Simulation summary

r²SCAN+rVV10 gives La5Ge2Sb2 [Cmce] a distance to the convex hull of 27 meV per atom, a cohesive energy Ec of 5.04 eV atom⁻¹, a D(EF) of 0.74 per eV per atom, a bare Sommerfeld coefficient of 15.75 mJ/(mol K²), a mass per unit volume of 6.42 g/cm³ and a formation energy per atom including spin-orbit coupling of -1.168 eV atom⁻¹.
PBEsol+DMFT gives Fe2NiW [P4/mmm] (-1.6% biaxial strain in the (001) plane) a Sommerfeld constant of 17.912 mJ/(mol K²).
r2SCAN predicts that CHfTa [P3m1] has a distance to the convex hull of 78 meV per atom, a cohesive energy Ec of 7.99 eV atom⁻¹, a D(EF) of 0.77 per eV per atom, a bare Sommerfeld coefficient of 5.46 mJ/(mol K²), a mass per unit volume of 13.79 g/cm³ and a formation energy per atom including spin-orbit coupling of -0.684 eV atom⁻¹.
r²SCAN+rVV10 gives Ca2OSb2Sr2 [I4/mmm] a molar heat capacity at constant volume at 50 K of 60.9 J/(mol K), a molar heat capacity at constant volume at 100 K of 117.6 J/(mol K), a molar heat capacity at constant volume at 200 K of 154.0 J/(mol K), a molar heat capacity at constant volume at 298 K of 164.5 J/(mol K), a molar heat capacity at constant volume at 600 K of 172.2 J/(mol K) and a molar heat capacity at constant volume at 1000 K of 173.6 J/(mol K).
r2SCAN predicts that Ru7Sb6Yb4 [Im-3m] has a distance to the convex hull of 28 meV per atom, a cohesive energy Ec of 4.53 eV atom⁻¹, a D(EF) of 0.88 per eV per atom, a bare Sommerfeld coefficient of 35.2 mJ/(mol K²), a mass per unit volume of 10.87 g/cm³ and a formation energy per atom including spin-orbit coupling of -0.579 eV atom⁻¹.
r2SCAN predicts that MgPt2Al5 [Immm] has a distance to the convex hull of 89 meV per atom, a cohesive energy Ec of 4.55 eV atom⁻¹, a D(EF) of 0.33 per eV per atom, a bare Sommerfeld coefficient of 6.16 mJ/(mol K²), a mass per unit volume of 6.66 g/cm³ and a formation energy per atom including spin-orbit coupling of -0.668 eV atom⁻¹.
r2SCAN predicts that AgCa2CoN [P4/mmm] has a distance to the convex hull of 57 meV per atom, a cohesive energy Ec of 3.82 eV atom⁻¹, a D(EF) of 0.41 per eV per atom, a bare Sommerfeld coefficient of 4.85 mJ/(mol K²) and a mass per unit volume of 4.76 g/cm³.
PBEsol+DMFT gives GaMoRh2 [I4/mmm] a Sommerfeld constant of 12.188 mJ/(mol K²).
r2SCAN predicts that Cu2GaInNi2Ti2 [P-4m2] has a distance to the convex hull of 14 meV per atom, a cohesive energy Ec of 4.31 eV atom⁻¹, a D(EF) of 0.46 per eV per atom, a bare Sommerfeld coefficient of 8.56 mJ/(mol K²) and a mass per unit volume of 8.02 g/cm³.
r2SCAN gives BMgO4Sc [Pnma] a phonon contribution to the entropy (T = 50 K) of 2.8 J/(mol K), a phonon contribution to the entropy (T = 100 K) of 16.8 J/(mol K), a phonon contribution to the entropy (T = 200 K) of 58.8 J/(mol K), a phonon contribution to the entropy (T = 298 K) of 98.7 J/(mol K), a phonon contribution to the entropy (T = 600 K) of 193.2 J/(mol K) and a phonon contribution to the entropy (T = 1000 K) of 274.4 J/(mol K).
r2SCAN predicts that Al3HfNiRh2Zr2 [Amm2] has a distance to the convex hull of 1 meV per atom, a cohesive energy Ec of 5.74 eV atom⁻¹, a D(EF) of 0.49 per eV per atom, a bare Sommerfeld coefficient of 10.35 mJ/(mol K²), a mass per unit volume of 7.86 g/cm³ and a formation energy per atom including spin-orbit coupling of -0.843 eV atom⁻¹.
r2SCAN gives Ti4BiSb [I4mm] a distance to the convex hull of 20 meV per atom, a cohesive energy Ec of 4.31 eV atom⁻¹, a D(EF) of 0.52 per eV per atom, a bare Sommerfeld coefficient of 7.38 mJ/(mol K²), a mass per unit volume of 7.26 g/cm³ and a formation energy per atom including spin-orbit coupling of -0.362 eV atom⁻¹.
r²SCAN, harmonic, at constant volume predicts that AlGe3Sr2 [P3m1] has a lattice specific heat at 298 K in the harmonic approximation (r2SCAN) of 141.6 J/(mol K).
r²SCAN+rVV10 gives GeInTe3 [P-31m] a phonon contribution to the entropy (T = 50 K) of 43.0 J/(mol K), a phonon contribution to the entropy (T = 100 K) of 99.5 J/(mol K), a phonon contribution to the entropy (T = 200 K) of 174.5 J/(mol K), a phonon contribution to the entropy (T = 298 K) of 221.5 J/(mol K), a phonon contribution to the entropy (T = 600 K) of 307.5 J/(mol K) and a phonon contribution to the entropy (T = 1000 K) of 371.0 J/(mol K).
r2SCAN gives InIrY [P-62m] a distance to the convex hull of 6 meV per atom, a cohesive energy Ec of 5.35 eV atom⁻¹, a D(EF) of 0.61 per eV per atom, a bare Sommerfeld coefficient of 4.32 mJ/(mol K²), a mass per unit volume of 10.32 g/cm³ and a formation energy per atom including spin-orbit coupling of -0.788 eV atom⁻¹.
r2SCAN gives CuLa6Pt5 [P-1] a distance to the convex hull of 104 meV per atom, a cohesive energy Ec of 5.65 eV atom⁻¹, a D(EF) of 0.66 per eV per atom, a bare Sommerfeld coefficient of 18.6 mJ/(mol K²), a mass per unit volume of 10.38 g/cm³ and a formation energy per atom including spin-orbit coupling of -0.958 eV atom⁻¹.